Calculated properties

La3Ni2As2N3 (I4/mmm) / r²SCAN / electric field gradient V$_{zz}$ at Ni: 0.35 ×10²¹ V/m² / EFG asymmetry parameter η at the Ni site: 0.00 / magnitude of the Ni quadrupole coupling constant: 1.36 MHz / max. NQR freq. (Ni): 0.680 MHz / electric field gradient V$_{zz}$ at As: 13.7 ×10²¹ V/m² / EFG asymmetry parameter η at the As site: 0.00
tetragonal HfNi$_{2}$ZnAl$_{4}$ (I4/mmm, no. 139) / r²SCAN / electric field gradient V$_{zz}$ at Al: 2.11 ×10²¹ V/m² / EFG asymmetry parameter η at the Al site: 0.38 / magnitude of the Al quadrupole coupling constant: 7.46 MHz / max. NQR freq. (Al): 2.18 MHz
Sr2AgAu6Si (C2/m) / r²SCAN / electric field gradient V$_{zz}$ at Si: 1.50 ×10²¹ V/m²
hexagonal Ti$_{6}$BTe$_{2}$ (P$\bar{6}$2m, no. 189) / r²SCAN / electric field gradient V$_{zz}$ at B: -0.75 ×10²¹ V/m² / EFG asymmetry parameter η at the B site: 0.00 / magnitude of the B quadrupole coupling constant: 0.738 MHz / max. NQR freq. (B): 0.369 MHz / electric field gradient V$_{zz}$ at Te: -5.56 ×10²¹ V/m² / EFG asymmetry parameter η at the Te site: 0.00
Ba4GeP (I41/amd) / r²SCAN / electric field gradient V$_{zz}$ at Ba: -0.58 ×10²¹ V/m² / EFG asymmetry parameter η at the Ba site: 0.26 / magnitude of the Ba quadrupole coupling constant: 3.34 MHz / max. NQR freq. (Ba): 1.69 MHz / electric field gradient V$_{zz}$ at Ge: 0.34 ×10²¹ V/m² / EFG asymmetry parameter η at the Ge site: 0.00
trigonal Sr$_{2}$PtSn$_{6}$ (P$\bar{3}$m1, no. 164) / r²SCAN / electric field gradient V$_{zz}$ at Sr: 0.54 ×10²¹ V/m² / EFG asymmetry parameter η at the Sr site: 0.00 / magnitude of the Sr quadrupole coupling constant: 3.98 MHz / max. NQR freq. (Sr): 0.663 MHz / electric field gradient V$_{zz}$ at Sn: -9.85 ×10²¹ V/m² / EFG asymmetry parameter η at the Sn site: 0.62
tetragonal Ni$_{2}$FeGa (P4/mmm, no. 123) / r²SCAN / electric field gradient V$_{zz}$ at Ni: 3.97 ×10²¹ V/m² / EFG asymmetry parameter η at the Ni site: 0.08 / magnitude of the Ni quadrupole coupling constant: 15.5 MHz / max. NQR freq. (Ni): 7.78 MHz / electric field gradient V$_{zz}$ at Fe: -5.51 ×10²¹ V/m² / EFG asymmetry parameter η at the Fe site: 0.00
VSiO(PO4)2 (P4/ncc) / r2SCAN+U / electric field gradient V$_{zz}$ at V: 6.04 ×10²¹ V/m² / EFG asymmetry parameter η at the V site: 0.00 / magnitude of the V quadrupole coupling constant: 7.60 MHz / max. NQR freq. (V): 1.63 MHz / electric field gradient V$_{zz}$ at Si: -0.68 ×10²¹ V/m² / EFG asymmetry parameter η at the Si site: 0.00
orthorhombic MnAsSe (Pmn2$_{1}$, no. 31) / r²SCAN / electric field gradient V$_{zz}$ at As: 27.3 ×10²¹ V/m² / EFG asymmetry parameter η at the As site: 0.01 / magnitude of the As quadrupole coupling constant: 205 MHz / max. NQR freq. (As): 103 MHz / electric field gradient V$_{zz}$ at Se: 27.0 ×10²¹ V/m² / EFG asymmetry parameter η at the Se site: 0.25
cubic Ba$_{2}$CeSnO$_{6}$ (Fm$\bar{3}$m, no. 225) / r²SCAN / electric field gradient V$_{zz}$ at Ba: 0.00 ×10²¹ V/m² / electric field gradient V$_{zz}$ at Ce: 0.00 ×10²¹ V/m² / electric field gradient V$_{zz}$ at Sn: 0.00 ×10²¹ V/m² / electric field gradient V$_{zz}$ at O: 3.88 ×10²¹ V/m² / EFG asymmetry parameter η at the O site: 0.00 / magnitude of the O quadrupole coupling constant: 2.40 MHz
orthorhombic Y$_{2}$Zn$_{3}$In (Fmmm, no. 69) / r²SCAN / electric field gradient V$_{zz}$ at In: 9.34 ×10²¹ V/m² / EFG asymmetry parameter η at the In site: 0.05 / magnitude of the In quadrupole coupling constant: 174 MHz / max. NQR freq. (In): 29.1 MHz
triclinic Fe$_{5}$Ni$_{4}$Cu (P$\bar{1}$, no. 2) / r²SCAN / electric field gradient V$_{zz}$ at Cu: 1.14 ×10²¹ V/m² / EFG asymmetry parameter η at the Cu site: 0.20 / magnitude of the Cu quadrupole coupling constant: 6.07 MHz / max. NQR freq. (Cu): 3.05 MHz
rhombohedral YZnAsO (R$\bar{3}$m, no. 166) / r²SCAN / electric field gradient V$_{zz}$ at Y: -1.81 ×10²¹ V/m² / EFG asymmetry parameter η at the Y site: 0.00 / electric field gradient V$_{zz}$ at Zn: 3.20 ×10²¹ V/m² / EFG asymmetry parameter η at the Zn site: 0.00 / magnitude of the Zn quadrupole coupling constant: 9.44 MHz / max. NQR freq. (Zn): 2.83 MHz
tetragonal Er$_{2}$Au$_{2}$In (P4/mbm, no. 127) / r²SCAN / electric field gradient V$_{zz}$ at In: 7.05 ×10²¹ V/m² / EFG asymmetry parameter η at the In site: 0.00 / magnitude of the In quadrupole coupling constant: 132 MHz / max. NQR freq. (In): 21.9 MHz
monoclinic C$_{14}$H$_{12}$CdN$_{6}$O$_{2}$S$_{2}$ (P2$_{1}$/c, no. 14) / r2SCAN+rVV10 / electric field gradient V$_{zz}$ at Cd: -7.68 ×10²¹ V/m² / EFG asymmetry parameter η at the Cd site: 0.79 / electric field gradient V$_{zz}$ at O: -14.7 ×10²¹ V/m² / EFG asymmetry parameter η at the O site: 0.35 / magnitude of the O quadrupole coupling constant: 9.09 MHz / max. NQR freq. (O): 2.66 MHz
triclinic CuSn(BO$_{3}$)$_{2}$ (P$\bar{1}$, no. 2) / r2SCAN+U / electric field gradient V$_{zz}$ at B: 2.76 ×10²¹ V/m² / EFG asymmetry parameter η at the B site: 0.11 / magnitude of the B quadrupole coupling constant: 2.71 MHz / max. NQR freq. (B): 1.36 MHz